compound; space group; case; theory; remark; result
α-ThSi2-type lanthanum disilicide; No. 141; -; r2SCAN; -; "superconducting transition temperature for μ* = 0.10 3.1 K; superconducting transition temperature for μ* = 0.16 1.0 K"
amorphous Zr55Ti25Hf20 oxide; -; -; r2SCAN+rVV10; a learned potential made the glass; mass density 5.96 g/cm³
Sc5Bi; Cmmm; -; r2SCAN; -; "plasma energy 2.18 eV; rms band velocity at the Fermi level 2.25 ×10⁵ m/s; product of electrical resistivity ρ and carrier mean free path λ 25.2 ×10⁻¹⁶ Ω m²; minimum plasma frequency 2.04 eV; ω_p,max 2.30 eV; resistivity × MFP along the best axis 23.0 ×10⁻¹⁶ Ω m²"
SrZnCl4; I41/a; holes; r2SCAN with spin–orbit coupling; -; "Seebeck coefficient at 600 K and a carrier concentration of 1e+18 cm⁻³ 780 μV K⁻¹; Seebeck coefficient at 600 K and a carrier concentration of 1e+19 cm⁻³ 582 μV K⁻¹; Seebeck coefficient at 600 K and a carrier concentration of 1e+20 cm⁻³ 384 μV K⁻¹; Seebeck coefficient at 600 K and a carrier concentration of 1e+21 cm⁻³ 190 μV K⁻¹"